Simulation summary

Within r2SCAN, the (201) face of Mg$_{8}$Ag$_{15}$TlGe$_{8}$Se$_{32}$ (space group P$\bar{4}$) is found to have a surface energy σ of 0.31 J m⁻².
The (001) face of SnAg$_{2}$K$_{2}$Se$_{4}$ (space group P2/c) was studied in r2SCAN+rVV10, where its surface energy σ equals 0.38 J m⁻².
Within r2SCAN, the (311) face of ordered Hf$_{0.5}$Zr$_{0.5}$Fe$_{2}$ (space group F$\bar{4}$3m) is found to have a surface energy σ of 2.48 J m⁻².
The (11$\bar{2}$2) face of Y$_{10}$Ge$_{3}$Bi$_{3}$ (space group P$\bar{6}$2m) was studied in r2SCAN, where its surface energy σ equals 1.02 J m⁻².
The (100) face of Nb$_{2}$HfN (space group P4/nmm) (4.9 Å thick film) was studied in mBEEF (remark: doubtful: it includes the strain energy of another functional's geometry), where its surface energy σ equals 2.25 J m⁻².
The (110) face of CsCl-type NiSi (nonmagnetic calculation) was studied in r2SCAN, where its surface energy σ equals 0.53 J m⁻².
Within r2SCAN, the (110) face of Cu$_{2}$LiSi (space group Fm$\bar{3}$m) (Cu2LiSi-terminated, with Cu2LiSi beneath) is found to have a surface energy σ of 1.13 J m⁻².
The (213) face of AlIr$_{2}$TaSb$_{2}$ (space group I$\bar{4}$2d) was studied in r2SCAN+rVV10, where its surface energy σ equals 1.89 J m⁻².
The (112) face of Pd$_{6}$CrMg (space group P4/mmm) (Pd6CrMg-terminated, with Pd6CrMg beneath) was studied in r2SCAN, where its surface energy σ equals 1.48 J m⁻².
The (103) face of Sr$_{4}$As$_{2}$O (space group I4/mmm) was studied in r2SCAN+rVV10, where its surface energy σ equals 0.86 J m⁻².
Within r2SCAN+rVV10, the (10$\bar{1}$) face of GaCa$_{2}$GeP (space group P2$_{1}$/m) (Ge-terminated, with Ca beneath) is found to have a surface energy σ of 0.75 J m⁻².
The (010) face of PdCsBr$_{3}$ (space group C2/m) (21.4 Å thick film) was studied in PBEsol, where its surface energy σ equals 0.05 J m⁻².
The (10$\bar{1}$4) face of HfTmN$_{2}$ (space group R$\bar{3}$m) was studied in r2SCAN, where its surface energy σ equals 1.51 J m⁻².
The (010) surface of ZnVO3 (space group Cmcm) (10.2 Å film) was studied in r2SCAN, where its surface energy σ equals 0.81 J m⁻².
The (010) face of AuCuSc (space group Cmcm) was studied in r2SCAN+rVV10, where its surface energy σ equals 1.66 J m⁻².
Within r2SCAN, the (111) surface of Ti4Os5Al (space group P4/mmm) is found to have a surface energy σ of 3.22 J m⁻².